Calculated properties

crystal & symmetry & method & extinction coefficient κ of the film at a wavelength of 193 nm & film refractive index at 193 nm \\
\hline
tetragonal spinel copper chromite & - & r²SCAN+U with the gap of HSE06, with independent particles & 0.53 & 2.47 \\
Mg₂InN & P6₃/mmc & r²SCAN, with independent particles & 1.33 & 0.82 \\